Simulation summary

Pb₀.₀₅₆Cd₀.₉₄₄Se (P6₃mc, hexagonal), configurationally random alloy by DFT-HSE06 => calculated E_g 1.39 eV
Y₂TeSeF₂ (C2/m, monoclinic), under biaxial strain of +1% in the (010) plane by DD-RSH-CAM => calculated E_g 1.87 eV
VNi₂Si₃ (P4̄m2, tetragonal) by HISS => calculated E_g 0.00 eV
HfZrMoTiO₈ (P222, orthorhombic) by DFT-HSE06 => calculated E_g 1.95 eV
LiScPtSn (F4̄3m, cubic), under biaxial strain of +1% in the (001) plane by DFT-HSE06 => calculated E_g 1.05 eV
BaLa₂F₈ (C2/m, monoclinic) by DFT-HSE06 => calculated E_g 8.35 eV
Gd₁₀C₄Cl₁₇ (P1̄, triclinic) by DFT-HSE06 => calculated E_g 1.40 eV
CaMgGa₃ (I4̄m2, tetragonal), cell parameters taken from CaZnGa₃ by AM05 => calculated E_g 0.00 eV
KCN (Pmmn), (001) surface, 21.1 Å film by DFT-HSE06 => calculated E_g 6.33 eV
SbBO₃ (C2/c, monoclinic) by DFT-HSE06 => calculated E_g 4.75 eV
MgCrAlO₄ (Imma, orthorhombic) by DFT-HSE06 (remark: doubtful) => calculated E_g 2.21 eV
ordered Hf₀.₇₅Zr₀.₂₅Si (Pm, monoclinic) by DFT-HSE06 => calculated E_g 0.00 eV
Ta₂CTeSe (P3m1, trigonal) by DFT-HSE06 => calculated E_g 0.00 eV
CsHg(SO₄)₂ (P3̄, trigonal) by DFT-r2SCAN => calculated E_g 0.00 eV
BiFeInTe₄ (Pc, monoclinic) by r2SCAN+rVV10 => calculated E_g 0.19 eV
FeCoPtNi (P2/m, monoclinic), (100) in-plane biaxial strain of +2%, no out-of-plane cell relaxation by DFT-PBEsol => calculated E_g 0.00 eV
KAgLa₂Br₈ (P2/m, monoclinic) by DFT-HSE06 => calculated E_g 3.80 eV
Cs₂U₂S₅ (Cmce, orthorhombic) by DFT-HSE06 => calculated E_g 1.98 eV
Pb₆CdSe₇ (I4/mmm, tetragonal) by evGW0@r2SCAN => calculated E_g 0.95 eV
Zr₂ON₂ (P1, triclinic) by DFT-HSE06 => calculated E_g 2.74 eV
SnF₄ (I4/mmm, tetragonal) by GW (G₀W₀@r2SCAN) => calculated E_g 7.73 eV
NiPt₂O₂(AsO₄) (C2/c, monoclinic) by DFT-HSE06 => calculated E_g 0.38 eV
double perovskite NaNd₂IrO₆ by DFT-HSE06 (remark: 4f levels left out) => calculated E_g 1.59 eV
ZrSeS₄ (P2/m, monoclinic) by rev-vdW-DF2 => calculated E_g 0.93 eV
Ca₄Au (Pm3̄m, cubic), cell parameters taken from Ca₄Ni by DFT (LDA) => calculated E_g 0.00 eV
LaYPd₄ (Cmcm, orthorhombic) by DFT-r2SCAN => calculated E_g 0.00 eV
CsLiThF6 (P312) by DFT-HSE06 => calculated E_g 8.24 eV
CsPuO₄ (P2₁/c, monoclinic) by DFT-HSE06 => calculated E_g 3.21 eV
C16H16O3 (P-1) by DFT-HSE06 => calculated E_g 4.49 eV
Ag4ZrSe4 (I-42m) by DFT-HSE06 => calculated E_g 1.94 eV
CoRh₄Ni₂Cu (P4mm, tetragonal), cell parameters taken from CoPt₄Ni₂Cu by DFT-PBEsol => calculated E_g 0.00 eV
ordered In₀.₅Al₀.₅N (P3m1, trigonal), under biaxial strain of +0.5% in the (112̄0) plane by OFR2 => calculated E_g 0.87 eV; vs experiment: In0.5Al0.5N (alloy, wurtzite, P63mc): optical gap 2.56 eV (film, sputtered on sapphire, degenerate n-type 10^20-10^21 cm-3, Burstein-Moss shifted)